Computed values

formula & space group & functional & VB spin splitting [meV] & linear spin-splitting coefficient for holes [eV Å] & spin splitting of the conduction band [meV] & spin-splitting coefficient αCB [eV Å] \\
\hline
LuYO3 & Pnma, No. 62 & r²SCAN + SOC & 0.00 & 0.00 & 0.00 & 0.00 \\